| formula | symmetry | functional | result |
|---|---|---|---|
| Al2 Ce1 Mn1 | Cmcm | r²SCAN | zz component of the Mn electric-field-gradient tensor in its principal axis system 6.85 ×10²¹ V/m²; manganese electric field gradient (EFG) asymmetry parameter 0.46; magnitude of the Mn quadrupole coupling constant 54.7 MHz; position of the highest-frequency peak in the manganese NQR spectrum 15.8 MHz; zz component of the Al electric-field-gradient tensor in its principal axis system 1.00 ×10²¹ V/m²; aluminum electric field gradient (EFG) asymmetry parameter 0.21 |
| AgZn4 | Immm | r²SCAN | zz component of the Ag electric-field-gradient tensor in its principal axis system 2.02 ×10²¹ V/m²; silver electric field gradient (EFG) asymmetry parameter 0.69 |
| iron(III) arsenate (FeAsO4) | P3121 | r2SCAN+U | zz component of the Fe electric-field-gradient tensor in its principal axis system 2.32 ×10²¹ V/m²; iron electric field gradient (EFG) asymmetry parameter 0.74; zz component of the As electric-field-gradient tensor in its principal axis system -1.02 ×10²¹ V/m²; arsenic electric field gradient (EFG) asymmetry parameter 0.31; magnitude of the As quadrupole coupling constant 7.64 MHz; position of the highest-frequency peak in the arsenic NQR spectrum 3.88 MHz |
| I6 K3 O18 Tl1 | P-1 | r²SCAN | zz component of the Tl electric-field-gradient tensor in its principal axis system -10.6 ×10²¹ V/m²; thallium electric field gradient (EFG) asymmetry parameter 0.77 |
| Al3 Rh1 Zr2 | P63/mmc | r²SCAN | zz component of the Al electric-field-gradient tensor in its principal axis system -1.51 ×10²¹ V/m²; aluminum electric field gradient (EFG) asymmetry parameter 0.29; magnitude of the Al quadrupole coupling constant 5.35 MHz; position of the highest-frequency peak in the aluminum NQR spectrum 1.58 MHz |
| Sr4Hf3ZrO12 | P-1 | r²SCAN | zz component of the Zr electric-field-gradient tensor in its principal axis system 1.05 ×10²¹ V/m²; zirconium electric field gradient (EFG) asymmetry parameter 0.42; magnitude of the Zr quadrupole coupling constant 4.46 MHz; position of the highest-frequency peak in the zirconium NQR spectrum 1.30 MHz |
| FrPaCl6 | R-3m | r2SCAN+rVV10 | zz component of the Fr electric-field-gradient tensor in its principal axis system 7.94 ×10²¹ V/m²; francium electric field gradient (EFG) asymmetry parameter 0.00; zz component of the Pa electric-field-gradient tensor in its principal axis system -4.59 ×10²¹ V/m²; protactinium electric field gradient (EFG) asymmetry parameter 0.00; zz component of the Cl electric-field-gradient tensor in its principal axis system 3.16 ×10²¹ V/m²; chlorine electric field gradient (EFG) asymmetry parameter 0.52 |
| MnHf(AsO4)2 | I-4m2 | r2SCAN+U | zz component of the Mn electric-field-gradient tensor in its principal axis system 2.96 ×10²¹ V/m²; manganese electric field gradient (EFG) asymmetry parameter 0.00; magnitude of the Mn quadrupole coupling constant 23.6 MHz; position of the highest-frequency peak in the manganese NQR spectrum 7.09 MHz; zz component of the Hf electric-field-gradient tensor in its principal axis system 1.18 ×10²¹ V/m²; hafnium electric field gradient (EFG) asymmetry parameter 0.01 |
| Ga2 S2 Se1 | Cc | r²SCAN | zz component of the Se electric-field-gradient tensor in its principal axis system -18.7 ×10²¹ V/m²; selenium electric field gradient (EFG) asymmetry parameter 0.13 |
| Au4 Pd4 Sn1 | I4/mmm | r²SCAN | zz component of the Pd electric-field-gradient tensor in its principal axis system 4.92 ×10²¹ V/m²; palladium electric field gradient (EFG) asymmetry parameter 0.01; magnitude of the Pd quadrupole coupling constant 78.5 MHz; position of the highest-frequency peak in the palladium NQR spectrum 23.5 MHz; zz component of the Sn electric-field-gradient tensor in its principal axis system 9.84 ×10²¹ V/m²; tin electric field gradient (EFG) asymmetry parameter 0.00 |
| Ba1 La1 Mn1 Nb1 O6 | P1 | r2SCAN+U | zz component of the Nb electric-field-gradient tensor in its principal axis system 1.14 ×10²¹ V/m²; niobium electric field gradient (EFG) asymmetry parameter 0.89; magnitude of the Nb quadrupole coupling constant 8.83 MHz; position of the highest-frequency peak in the niobium NQR spectrum 1.37 MHz |
| Ga3 Pt1 Sr2 Zn4 | P-4m2 | r²SCAN | zz component of the Sr electric-field-gradient tensor in its principal axis system -0.54 ×10²¹ V/m²; strontium electric field gradient (EFG) asymmetry parameter 0.66; magnitude of the Sr quadrupole coupling constant 3.97 MHz; position of the highest-frequency peak in the strontium NQR spectrum 0.637 MHz |
| Ca2 Cu1 P2 | C2/m | r²SCAN | zz component of the Cu electric-field-gradient tensor in its principal axis system 9.04 ×10²¹ V/m²; copper electric field gradient (EFG) asymmetry parameter 0.20; magnitude of the Cu quadrupole coupling constant 48.1 MHz; position of the highest-frequency peak in the copper NQR spectrum 24.2 MHz |
| Ca1 Cl6 Cs1 Y1 | P312 | r2SCAN+rVV10 | zz component of the Cs electric-field-gradient tensor in its principal axis system -2.30 ×10²¹ V/m²; cesium electric field gradient (EFG) asymmetry parameter 0.00; magnitude of the Cs quadrupole coupling constant 0.190 MHz; position of the highest-frequency peak in the cesium NQR spectrum 0.041 MHz; zz component of the Ca electric-field-gradient tensor in its principal axis system 0.175 ×10²¹ V/m²; calcium electric field gradient (EFG) asymmetry parameter 0.00 |
| Fe3 H3 O11 P2 | Pbcn | r2SCAN+U | zz component of the P electric-field-gradient tensor in its principal axis system 1.66 ×10²¹ V/m²; phosphorus electric field gradient (EFG) asymmetry parameter 0.85 |
| Na3 S8 Sc3 Te1 | R-3m | r²SCAN | zz component of the Na electric-field-gradient tensor in its principal axis system -0.28 ×10²¹ V/m²; sodium electric field gradient (EFG) asymmetry parameter 0.39; magnitude of the Na quadrupole coupling constant 0.703 MHz; position of the highest-frequency peak in the sodium NQR spectrum 0.360 MHz; zz component of the Sc electric-field-gradient tensor in its principal axis system 0.39 ×10²¹ V/m²; scandium electric field gradient (EFG) asymmetry parameter 0.31 |
| Cu3 Ir4 O12 | Im-3 | r2SCAN+U | zz component of the Cu electric-field-gradient tensor in its principal axis system -6.27 ×10²¹ V/m²; copper electric field gradient (EFG) asymmetry parameter 0.00; magnitude of the Cu quadrupole coupling constant 33.3 MHz; position of the highest-frequency peak in the copper NQR spectrum 16.7 MHz; zz component of the O electric-field-gradient tensor in its principal axis system 8.97 ×10²¹ V/m²; oxygen electric field gradient (EFG) asymmetry parameter 0.70 |
| Ba4 S5 Sn1 | I4 | r2SCAN+rVV10 | zz component of the Ba electric-field-gradient tensor in its principal axis system -3.01 ×10²¹ V/m²; barium electric field gradient (EFG) asymmetry parameter 0.81; magnitude of the Ba quadrupole coupling constant 17.2 MHz; position of the highest-frequency peak in the barium NQR spectrum 9.49 MHz; zz component of the Sn electric-field-gradient tensor in its principal axis system -21.0 ×10²¹ V/m²; tin electric field gradient (EFG) asymmetry parameter 0.00 |
| InSn2Bi | I-42d | r2SCAN+rVV10 | zz component of the In electric-field-gradient tensor in its principal axis system -0.94 ×10²¹ V/m²; indium electric field gradient (EFG) asymmetry parameter 0.00; magnitude of the In quadrupole coupling constant 17.6 MHz; position of the highest-frequency peak in the indium NQR spectrum 2.94 MHz; zz component of the Sn electric-field-gradient tensor in its principal axis system -22.6 ×10²¹ V/m²; tin electric field gradient (EFG) asymmetry parameter 0.59 |
| Ag2 Eu1 Se4 Sn1 | I222 | r2SCAN+rVV10 | zz component of the Sn electric-field-gradient tensor in its principal axis system 1.30 ×10²¹ V/m²; tin electric field gradient (EFG) asymmetry parameter 0.45; zz component of the Se electric-field-gradient tensor in its principal axis system 25.6 ×10²¹ V/m²; selenium electric field gradient (EFG) asymmetry parameter 0.62 |
| C20H16CoN6O10 | P-1 | r2SCAN+rVV10 | zz component of the Co electric-field-gradient tensor in its principal axis system -10.8 ×10²¹ V/m²; cobalt electric field gradient (EFG) asymmetry parameter 0.37; magnitude of the Co quadrupole coupling constant 110 MHz; position of the highest-frequency peak in the cobalt NQR spectrum 23.3 MHz |
| As1 Ca4 P2 | I-42d | r²SCAN | zz component of the Ca electric-field-gradient tensor in its principal axis system -0.88 ×10²¹ V/m²; calcium electric field gradient (EFG) asymmetry parameter 0.45; magnitude of the Ca quadrupole coupling constant 0.872 MHz; position of the highest-frequency peak in the calcium NQR spectrum 0.183 MHz; zz component of the As electric-field-gradient tensor in its principal axis system 4.76 ×10²¹ V/m²; arsenic electric field gradient (EFG) asymmetry parameter 0.00 |
| ordered TiGe0.25Si1.75 | I212121 | r²SCAN | zz component of the Ge electric-field-gradient tensor in its principal axis system -9.26 ×10²¹ V/m²; germanium electric field gradient (EFG) asymmetry parameter 0.24; magnitude of the Ge quadrupole coupling constant 43.9 MHz; position of the highest-frequency peak in the germanium NQR spectrum 7.28 MHz |
| Mo1 Ni3 Te4 | P-43m | r²SCAN | zz component of the Ni electric-field-gradient tensor in its principal axis system -0.13 ×10²¹ V/m²; nickel electric field gradient (EFG) asymmetry parameter 0.00; magnitude of the Ni quadrupole coupling constant 0.517 MHz; position of the highest-frequency peak in the nickel NQR spectrum 0.258 MHz; zz component of the Mo electric-field-gradient tensor in its principal axis system 0.00 ×10²¹ V/m²; zz component of the Te electric-field-gradient tensor in its principal axis system -11.9 ×10²¹ V/m² |